{"compound": "Nb2V5MnSiB4", "space_group": "I4cm", "method": "r2SCAN", "formation energy [eV per atom]": -0.7}
{"compound": "orthorhombic Mo3V3W2", "space_group": "Immm, No. 71", "method": "r2SCAN", "formation energy [eV per atom]": -0.1}
{"compound": "UAs2", "space_group": "P4/nmm", "measured": "formation enthalpy -252 kJ/mol (298 K)", "method": "vdW-DF3-opt2", "formation energy [eV per atom]": -0.7}
{"compound": "SrSnAs", "space_group": "P4/nmm", "method": "PBEsol", "formation energy [eV per atom]": -0.8}
{"compound": "orthorhombic NZnZr2", "space_group": "Cmcm, No. 63", "method": "r2SCAN", "formation energy [eV per atom]": -1.1}
{"compound": "hexagonal FeSb2Zr6", "space_group": "P-62m, No. 189", "method": "r2SCAN", "formation energy [eV per atom]": -0.5}
{"compound": "tetragonal CdMgTe4Zn2", "space_group": "I-42m, No. 121", "method": "r2SCAN", "formation energy [eV per atom]": -0.7}
{"compound": "monoclinic CuP2S6V", "space_group": "P2/c, No. 13", "method": "rev-vdW-DF2", "remark": "not the ground state", "formation energy [eV per atom]": -0.5}
{"compound": "trigonal CsF3K2", "space_group": "P-3m1, No. 164", "method": "LDA", "remark": "doubtful: it includes the strain energy of another functional's geometry", "formation energy [eV per atom]": -2.9}
{"compound": "cubic AgOZr3", "space_group": "Pm-3m, No. 221", "method": "r2SCAN", "formation energy [eV per atom]": -1.1}
{"compound": "cubic Ba2P", "space_group": "Fm-3m, No. 225", "method": "r2SCAN-L", "formation energy [eV per atom]": -1.0}
{"compound": "rhombohedral Se2SrTl2", "space_group": "R-3m, No. 166", "method": "HSE06+D3", "formation energy [eV per atom]": -1.2}
{"compound": "linnaeite (Co3S4)", "measured": "formation enthalpy -347.5 kJ/mol (linnaeite, 298 K)", "method": "vdW-DF-cx", "formation energy [eV per atom]": -0.5}
{"compound": "tetragonal CoSb2", "space_group": "I4/mcm, No. 140", "measured": "CoSb2 (P21/c): formation enthalpy -54 kJ/mol (298 K)", "method": "HSE06", "formation energy [eV per atom]": 0.4}
{"compound": "monoclinic Ce2Hf3N6Pu", "space_group": "C2/m, No. 12", "method": "r2SCAN", "formation energy [eV per atom]": -1.9}
{"compound": "trigonal CsF6KSb", "space_group": "P3m1, No. 156", "method": "SevenNet-0 (machine-learned potential)", "formation energy [eV per atom]": -2.6}
{"compound": "hexagonal FLaSe", "space_group": "P63/mmc, No. 194", "method": "r2SCAN", "formation energy [eV per atom]": -3.4}
{"compound": "triclinic F6FeTc", "space_group": "P-1, No. 2", "method": "r2SCAN+U", "formation energy [eV per atom]": -2.5}
{"compound": "monoclinic Hf2N2Ti", "space_group": "C2/m, No. 12", "method": "r2SCAN", "formation energy [eV per atom]": -1.6}
{"compound": "tetragonal Cu2In2O2SSe", "space_group": "P4mm, No. 99", "method": "HSE06+D3(BJ)", "remark": "doubtful: it includes the strain energy of another functional's geometry", "formation energy [eV per atom]": -0.8}
{"compound": "Y8Ge5Te", "space_group": "I-4", "method": "r2SCAN", "formation energy [eV per atom]": -1.0}
{"compound": "La3Nb0.5Sb0.5O7", "space_group": "Cmcm, No. 63", "system": "random-alloy phase", "method": "r2SCAN", "remark": "The cell didn't keep the structure that is given, since the atoms of one kind of site moved 0.12 Å together, so its values are those of a distorted form", "formation energy [eV per atom]": -3.4}
{"compound": "tetragonal AgAl2V", "space_group": "P4/mmm, No. 123", "method": "PET-OMAD-S (machine-learned potential)", "formation energy [eV per atom]": -0.2}
{"compound": "orthorhombic Co2Mn2Ni3", "space_group": "Cmmm, No. 65", "method": "PBEsol", "remark": "not the ground state", "formation energy [eV per atom]": 0.1}
{"compound": "triclinic Al2Fe3Si3", "space_group": "P-1, No. 2", "method": "r2SCAN", "formation energy [eV per atom]": -0.3}
{"compound": "monoclinic Fr2PbTl3", "space_group": "C2/c, No. 15", "method": "r2SCAN", "formation energy [eV per atom]": -0.2}
{"compound": "orthorhombic ordered Sc0.875Al0.125N", "space_group": "Cmmm, No. 65", "method": "LDA", "remark": "doubtful: it includes the strain energy of another functional's geometry", "formation energy [eV per atom]": -2.2}
{"compound": "YVO4", "space_group": "Cmc21", "method": "r2SCAN", "formation energy [eV per atom]": -3.1}
{"compound": "monoclinic Ba5Bi2P", "space_group": "C2/c, No. 15", "method": "r2SCAN+rVV10", "formation energy [eV per atom]": -1.1}
{"compound": "trigonal N3YZr2", "space_group": "P-3m1, No. 164", "method": "r2SCAN", "formation energy [eV per atom]": -2.0}
{"compound": "orthorhombic B2CoTa", "space_group": "Pnma, No. 62", "method": "r2SCAN", "formation energy [eV per atom]": -0.6}
{"compound": "orthorhombic Cs2Ge3MgSe8", "space_group": "P212121, No. 19", "method": "SCAN", "formation energy [eV per atom]": -0.8}